Simulation summary

When YCdAsO (space group P4/nmm) is calculated with r2SCAN, the effective mass of electrons is 0.18 mₑ.
We ran r2SCAN on tetragonal ScIrZn2 (space group #139) and found that its volume is 15 A^3/atom.
When hexagonal SrAgGa (space group #187) is calculated with r2SCAN, the unscreened intraband plasma energy is 5.51 eV, the lowest principal unscreened plasma frequency is 5.31 eV, the localised surface plasmon Q factor (−ε1/ε2) for 633 nm light is 1.5, the solar absorptance αs (opaque) is 30 % and the daylight transmittance of a 10 nm film is 51 %.
When triclinic Li2OsO4 (space group #2) is calculated with r2SCAN, the enthalpy of formation is -1.6 eV per atom.
We ran HSE06 on hexagonal LiHoGe (space group #189) (remark: 4f levels left out) and found that its theoretical band-gap energy is 0.0 eV.
We ran PET-MAD-S 1.6 (machine-learned potential) on monoclinic MgCdScN (space group #10) (superlattice with a 3 + 3 repeat) and found that its enthalpy of formation is -0.1 eV per atom.
We ran B3LYP on beta-lithium gallate and found that its elastic stiffness coefficient c33 is 165 GPa, its elastic stiffness coefficient c44 is 54.6 GPa and its elastic stiffness coefficient c66 is 56.9 GPa.
When orthorhombic LaSe2S (space group #63) is calculated with r²SCAN+rVV10, the elastic stiffness constant C44 is 15.3 GPa, the elastic stiffness constant C55 is 64.0 GPa and the elastic stiffness constant C66 is 15.2 GPa.
When cubic LiBa2AgH6 (space group #225) is calculated with r2SCAN, the enthalpy of formation is -0.5 eV per atom.
We ran r2SCAN on tetragonal YRu2Sb2 (space group #139) and found that its Y 4d projected DOS at the Fermi level (states/eV per Y atom) is 0.60, its Ru 4d projected DOS at the Fermi level (states/eV per Ru atom) is 0.53, its Sb 5s projected DOS at the Fermi level (states/eV per Sb atom) is 0.022 and its Sb 5p projected DOS at the Fermi level (states/eV per Sb atom) is 0.14.
When rhombohedral Cs2Zn3ScF12 (space group #166) is calculated with r2SCAN, the unscreened intraband plasma energy is 1.35 eV, the lowest principal unscreened plasma frequency is 0.09 eV, the energy of the lowest plasmon mode is 1.22 eV, the width of the transparency window above the plasmon is 6.85 eV, the solar absorptance αs (opaque) is 86 % and the daylight transmittance of a 10 nm film is 95 %.
We ran r²SCAN+D3(BJ)-ATM on a Ti_Ga center in tetragonal gallium(III) telluride (space group #109) (1 of 12 replaced) (remark: doubtful: it includes the strain energy of another functional's geometry) and found that its energy of substitution is 0.0 eV.